Simulation summary

Compound  Symmetry  Functional  Result
NiCrO3  P-1  r2SCAN+U  single-crystal elastic constant C11 363 GPa; single-crystal elastic constant C12 159 GPa; single-crystal elastic constant C13 137 GPa; single-crystal elastic constant C22 334 GPa; single-crystal elastic constant C23 129 GPa; single-crystal elastic constant C33 303 GPa
KPtO₃  R-3, No. 148  DFT-r2SCAN  single-crystal elastic constant C11 154 GPa; single-crystal elastic constant C12 94.4 GPa; single-crystal elastic constant C13 41.0 GPa; single-crystal elastic constant C33 99.9 GPa; single-crystal elastic constant C44 29.0 GPa; single-crystal elastic constant C14 5.1 GPa
Sr₈Fe₃N₈  C2/m, No. 12  DFT-r2SCAN  single-crystal elastic constant C11 98.4 GPa; single-crystal elastic constant C12 39.4 GPa; single-crystal elastic constant C13 36.9 GPa; single-crystal elastic constant C22 147 GPa; single-crystal elastic constant C23 44.1 GPa; single-crystal elastic constant C33 120 GPa
ordered ScPtIn₀.₅Al₁.₅  Cm, No. 8  DFT-r2SCAN  single-crystal elastic constant C11 201 GPa; single-crystal elastic constant C12 77.0 GPa; single-crystal elastic constant C13 78.1 GPa; single-crystal elastic constant C22 205 GPa; single-crystal elastic constant C23 108 GPa; single-crystal elastic constant C33 153 GPa
C4H4Br2CuN8O6  P21/c  r2SCAN+rVV10  single-crystal elastic constant C44 13.5 GPa; single-crystal elastic constant C55 11.0 GPa; single-crystal elastic constant C66 49.1 GPa; single-crystal elastic constant C15 7.0 GPa; single-crystal elastic constant C25 -4.6 GPa; single-crystal elastic constant C35 0.2 GPa
C₁₂H₈CoN₂O₆  C2/c, No. 15  r2SCAN+rVV10  single-crystal elastic constant C46 0.7 GPa
ScHfZrAl  Pmmm, No. 47  DFT-r2SCAN  single-crystal elastic constant C11 140 GPa; single-crystal elastic constant C12 61.5 GPa; single-crystal elastic constant C13 64.3 GPa; single-crystal elastic constant C22 150 GPa; single-crystal elastic constant C23 71.9 GPa; single-crystal elastic constant C33 148 GPa
La₄GeBiS₂  P2/m, No. 10  r2SCAN+rVV10  single-crystal elastic constant C46 19.8 GPa
Zr₂Fe₃Ni₄  C2/m, No. 12  DFT-r2SCAN  single-crystal elastic constant C11 282 GPa; single-crystal elastic constant C12 111 GPa; single-crystal elastic constant C13 82.1 GPa; single-crystal elastic constant C22 290 GPa; single-crystal elastic constant C23 100 GPa; single-crystal elastic constant C33 312 GPa
C16H30CrO4P2  P-1  r2SCAN+rVV10  single-crystal elastic constant C44 7.9 GPa; single-crystal elastic constant C55 9.4 GPa; single-crystal elastic constant C66 5.7 GPa; single-crystal elastic constant C14 -0.1 GPa; single-crystal elastic constant C15 0.0 GPa; single-crystal elastic constant C16 0.9 GPa
K₃Sr₂US₆  C2/m, No. 12  r2SCAN+rVV10  single-crystal elastic constant C46 7.5 GPa
ordered ZnSn₀.₅Si₀.₅P₂  I-4, No. 82  DFT-r2SCAN  single-crystal elastic constant C11 128 GPa; single-crystal elastic constant C12 57.4 GPa; single-crystal elastic constant C13 60.7 GPa; single-crystal elastic constant C33 128 GPa; single-crystal elastic constant C44 65.1 GPa; single-crystal elastic constant C66 63.3 GPa